Computed values

crystal  symmetry  theory  mean distance from the Hf site to its 6 nearest neighbours [Å]
HfMnO₄  P2₁/c  DFT-r2SCAN  2.059